[EAM (force field)] Cu3NiCo (Cm, monoclinic): volume of the unit cell = 345.6 Å³, number of atoms in the cell = 30